PtCuGa2 in P-1 was studied in r²SCAN, where its ħω_p (intraband, unscreened) equals 5.73 eV, its lowest bare plasma energy over all polarisations equals 5.39 eV, its energy of the lowest-lying plasmon equals 14.65 eV, its localised surface plasmon Q factor (−ε_1/ε_2) for 633 nm light equals 0.44, its solar absorptance α_s (opaque) equals 33 % and its visible light transmittance of a 10 nm film equals 26 %.

Cs3NaPb2F9 in P-3m1 was studied in r²SCAN, where its ħω_p (intraband, unscreened) equals 1.21 eV, its lowest bare plasma energy over all polarisations equals 0.29 eV, its energy of the lowest-lying plasmon equals 0.80 eV, its interband transition threshold equals 3.74 eV, its photon-energy span of the clear window above the plasmon equals 2.94 eV and its solar absorptance α_s (opaque) equals 89 %.

Pd2Pt6B in Fm-3m was studied in r²SCAN, where its ħω_p (intraband, unscreened) equals 5.70 eV, its localised surface plasmon Q factor (−ε_1/ε_2) for 633 nm light equals 0.76, its solar absorptance α_s (opaque) equals 26 %, its visible light transmittance of a 10 nm film equals 25 % and its interband ε_2 averaged over 800–2500 nm equals 58.

Ba2Pd4GaAs3 in P-4m2 was studied in r²SCAN, where its ħω_p (intraband, unscreened) equals 3.89 eV, its lowest bare plasma energy over all polarisations equals 2.33 eV, its energy of the lowest-lying plasmon equals 12.46 eV, its localised surface plasmon Q factor (−ε_1/ε_2) for 633 nm light equals 0.44, its solar absorptance α_s (opaque) equals 43 % and its visible light transmittance of a 10 nm film equals 48 %.

Within r²SCAN, Y3Zn2Ga9 in Immm is found to have a ħω_p (intraband, unscreened) of 4.42 eV, a lowest bare plasma energy over all polarisations of 4.17 eV, an energy of the lowest-lying plasmon of 14.21 eV, a localised surface plasmon Q factor (−ε_1/ε_2) for 633 nm light of 0.13, a solar absorptance α_s (opaque) of 34 % and a visible light transmittance of a 10 nm film of 15 %.

Within r²SCAN, Cu2HfGe in Cmcm is found to have a ħω_p (intraband, unscreened) of 3.43 eV, a lowest bare plasma energy over all polarisations of 2.93 eV, an energy of the lowest-lying plasmon of 16.89 eV, a solar absorptance α_s (opaque) of 47 %, a visible light transmittance of a 10 nm film of 20 % and a width of the hyperbolic region of 0.00 eV.

Within r²SCAN, CaMg6Ni6 in Immm is found to have a ħω_p (intraband, unscreened) of 4.21 eV, a lowest bare plasma energy over all polarisations of 3.52 eV, an energy of the lowest-lying plasmon of 10.95 eV, a localised surface plasmon Q factor (−ε_1/ε_2) for 633 nm light of 0.56, a solar absorptance α_s (opaque) of 36 % and a visible light transmittance of a 10 nm film of 34 %.

Within r²SCAN, Y2RuZn in P4/mmm is found to have a ħω_p (intraband, unscreened) of 5.22 eV, an energy of the lowest-lying plasmon of 13.03 eV, a solar absorptance α_s (opaque) of 44 %, a visible light transmittance of a 10 nm film of 29 %, a width of the hyperbolic region of 0.00 eV and an interband ε_2 averaged over 800–2500 nm of 17.

Sc3MgIr2 in P4/mmm was studied in r²SCAN, where its ħω_p (intraband, unscreened) equals 3.98 eV, its lowest bare plasma energy over all polarisations equals 3.68 eV, its energy of the lowest-lying plasmon equals 11.93 eV, its localised surface plasmon Q factor (−ε_1/ε_2) for 633 nm light equals 0.22, its solar absorptance α_s (opaque) equals 43 % and its visible light transmittance of a 10 nm film equals 33 %.

Within r²SCAN, Y2Zn2Si3 in Cmcm is found to have a ħω_p (intraband, unscreened) of 2.26 eV, a lowest bare plasma energy over all polarisations of 1.99 eV, an energy of the lowest-lying plasmon of 15.43 eV, a solar absorptance α_s (opaque) of 40 %, a visible light transmittance of a 10 nm film of 22 % and a width of the hyperbolic region of 0.00 eV.

SrCu4Ga2 in I4/mcm was studied in r²SCAN, where its ħω_p (intraband, unscreened) equals 5.23 eV, its lowest bare plasma energy over all polarisations equals 4.79 eV, its energy of the lowest-lying plasmon equals 2.10 eV, its photon-energy span of the clear window above the plasmon equals 0.00 eV, its localised surface plasmon Q factor (−ε_1/ε_2) for 633 nm light equals 0.75 and its solar absorptance α_s (opaque) equals 34 %.

Within r²SCAN, SrRhPb in C2/m is found to have a ħω_p (intraband, unscreened) of 3.34 eV, a lowest bare plasma energy over all polarisations of 1.86 eV, an energy of the lowest-lying plasmon of 10.98 eV, a localised surface plasmon Q factor (−ε_1/ε_2) for 633 nm light of 0.28, a solar absorptance α_s (opaque) of 46 % and a visible light transmittance of a 10 nm film of 35 %.

Zr2RuZn in P4/mmm was studied in r²SCAN, where its ħω_p (intraband, unscreened) equals 3.31 eV, its energy of the lowest-lying plasmon equals 14.94 eV, its solar absorptance α_s (opaque) equals 44 %, its visible light transmittance of a 10 nm film equals 19 %, its width of the hyperbolic region equals 0.00 eV and its interband ε_2 averaged over 800–2500 nm equals 32.

Within r²SCAN, YMg2Pt3 in P4/mmm is found to have a ħω_p (intraband, unscreened) of 6.13 eV, a lowest bare plasma energy over all polarisations of 5.31 eV, an energy of the lowest-lying plasmon of 13.75 eV, a localised surface plasmon Q factor (−ε_1/ε_2) for 633 nm light of 0.75, a solar absorptance α_s (opaque) of 31 % and a visible light transmittance of a 10 nm film of 31 %.

Within r²SCAN, Cr2NiIr2 in C2/m is found to have a ħω_p (intraband, unscreened) of 3.05 eV, a lowest bare plasma energy over all polarisations of 2.64 eV, a localised surface plasmon Q factor (−ε_1/ε_2) for 633 nm light of 0.20, a solar absorptance α_s (opaque) of 31 %, a visible light transmittance of a 10 nm film of 10 % and a width of the hyperbolic region of 0.00 eV.

Within r²SCAN, AgGa3Al in Pmma is found to have a ħω_p (intraband, unscreened) of 6.42 eV, a lowest bare plasma energy over all polarisations of 5.51 eV, an energy of the lowest-lying plasmon of 13.35 eV, a localised surface plasmon Q factor (−ε_1/ε_2) for 633 nm light of 0.93, a solar absorptance α_s (opaque) of 20 % and a visible light transmittance of a 10 nm film of 11 %.

Within r²SCAN, Ca2Rh3IrP4 in P-4m2 is found to have a ħω_p (intraband, unscreened) of 3.97 eV, a lowest bare plasma energy over all polarisations of 1.82 eV, an energy of the lowest-lying plasmon of 19.41 eV, a localised surface plasmon Q factor (−ε_1/ε_2) for 633 nm light of 0.20, a solar absorptance α_s (opaque) of 44 % and a visible light transmittance of a 10 nm film of 35 %.

Within r²SCAN, Sc5Ru6Sn in Cmmm is found to have a ħω_p (intraband, unscreened) of 4.89 eV, a lowest bare plasma energy over all polarisations of 4.66 eV, an energy of the lowest-lying plasmon of 12.24 eV, a solar absorptance α_s (opaque) of 43 %, a visible light transmittance of a 10 nm film of 33 % and a width of the hyperbolic region of 0.00 eV.

La2Pt2Te in I4/mmm was studied in r²SCAN+rVV10, where its ħω_p (intraband, unscreened) equals 2.76 eV, its lowest bare plasma energy over all polarisations equals 1.98 eV, its energy of the lowest-lying plasmon equals 12.82 eV, its solar absorptance α_s (opaque) equals 56 %, its visible light transmittance of a 10 nm film equals 36 % and its width of the hyperbolic region equals 0.00 eV.

Within r²SCAN, Rh3Cu in C2/m is found to have a ħω_p (intraband, unscreened) of 5.94 eV, a lowest bare plasma energy over all polarisations of 3.42 eV, an energy of the lowest-lying plasmon of 21.01 eV, a localised surface plasmon Q factor (−ε_1/ε_2) for 633 nm light of 1.0, a solar absorptance α_s (opaque) of 20 % and a visible light transmittance of a 10 nm film of 13 %.

Sr4MgAg3 in Pmm2 was studied in r²SCAN, where its ħω_p (intraband, unscreened) equals 3.76 eV, its lowest bare plasma energy over all polarisations equals 3.13 eV, its energy of the lowest-lying plasmon equals 4.40 eV, its photon-energy span of the clear window above the plasmon equals 0.00 eV, its localised surface plasmon Q factor (−ε_1/ε_2) for 633 nm light equals 1.4 and its solar absorptance α_s (opaque) equals 29 %.

LiTaH4 in P4/mmm was studied in r²SCAN, where its ħω_p (intraband, unscreened) equals 3.16 eV, its lowest bare plasma energy over all polarisations equals 1.19 eV, its energy of the lowest-lying plasmon equals 7.56 eV, its localised surface plasmon Q factor (−ε_1/ε_2) for 633 nm light equals 0.06, its solar absorptance α_s (opaque) equals 56 % and its visible light transmittance of a 10 nm film equals 38 %.

Within r²SCAN, AcRh2Al5 in Immm is found to have a ħω_p (intraband, unscreened) of 4.81 eV, a lowest bare plasma energy over all polarisations of 3.58 eV, an energy of the lowest-lying plasmon of 14.52 eV, a localised surface plasmon Q factor (−ε_1/ε_2) for 633 nm light of 0.31, a solar absorptance α_s (opaque) of 39 % and a visible light transmittance of a 10 nm film of 32 %.

Within r²SCAN, Ni5SnSi in P4/mmm is found to have a ħω_p (intraband, unscreened) of 2.85 eV, a lowest bare plasma energy over all polarisations of 2.70 eV, an energy of the lowest-lying plasmon of 16.59 eV, a localised surface plasmon Q factor (−ε_1/ε_2) for 633 nm light of 0.62, a solar absorptance α_s (opaque) of 36 % and a visible light transmittance of a 10 nm film of 30 %.

Within r²SCAN, Hf2Zn2Ga in C2/m is found to have a ħω_p (intraband, unscreened) of 3.37 eV, a lowest bare plasma energy over all polarisations of 2.95 eV, an energy of the lowest-lying plasmon of 15.41 eV, a solar absorptance α_s (opaque) of 45 %, a visible light transmittance of a 10 nm film of 28 % and a width of the hyperbolic region of 0.00 eV.

Within r²SCAN, MgIr7 in Fm-3m is found to have a ħω_p (intraband, unscreened) of 7.49 eV, a localised surface plasmon Q factor (−ε_1/ε_2) for 633 nm light of 0.73, a solar absorptance α_s (opaque) of 21 %, a visible light transmittance of a 10 nm film of 12 % and an interband ε_2 averaged over 800–2500 nm of 78.

Within r²SCAN, BaTiRhP2 in I-4m2 is found to have a ħω_p (intraband, unscreened) of 2.79 eV, a lowest bare plasma energy over all polarisations of 1.37 eV, an energy of the lowest-lying plasmon of 12.66 eV, a solar absorptance α_s (opaque) of 58 %, a visible light transmittance of a 10 nm film of 34 % and a width of the hyperbolic region of 0.00 eV.

Within r²SCAN, NbW14Mo in Cmmm is found to have a ħω_p (intraband, unscreened) of 7.13 eV, an energy of the lowest-lying plasmon of 15.71 eV, a solar absorptance α_s (opaque) of 38 %, a visible light transmittance of a 10 nm film of 17 %, a width of the hyperbolic region of 0.00 eV and an interband ε_2 averaged over 800–2500 nm of 23.

Within r²SCAN, HfNbRh6 in P4/mmm is found to have a ħω_p (intraband, unscreened) of 5.60 eV, a lowest bare plasma energy over all polarisations of 5.16 eV, an energy of the lowest-lying plasmon of 10.09 eV, a solar absorptance α_s (opaque) of 37 %, a visible light transmittance of a 10 nm film of 11 % and a width of the hyperbolic region of 0.00 eV.

Sc5IrAu2 in Pbam was studied in r²SCAN, where its ħω_p (intraband, unscreened) equals 2.26 eV, its lowest bare plasma energy over all polarisations equals 1.53 eV, its energy of the lowest-lying plasmon equals 12.59 eV, its solar absorptance α_s (opaque) equals 48 %, its visible light transmittance of a 10 nm film equals 31 % and its width of the hyperbolic region equals 0.00 eV.

Within r²SCAN, Sr2PtZnN in P21/m is found to have a ħω_p (intraband, unscreened) of 3.17 eV, a lowest bare plasma energy over all polarisations of 1.45 eV, a solar absorptance α_s (opaque) of 60 %, a visible light transmittance of a 10 nm film of 40 %, a width of the hyperbolic region of 0.66 eV and an interband ε_2 averaged over 800–2500 nm of 5.7.

Within r²SCAN, CoInSb in F-43m is found to have a ħω_p (intraband, unscreened) of 3.65 eV, an energy of the lowest-lying plasmon of 14.60 eV, a solar absorptance α_s (opaque) of 46 %, a visible light transmittance of a 10 nm film of 22 % and an interband ε_2 averaged over 800–2500 nm of 28.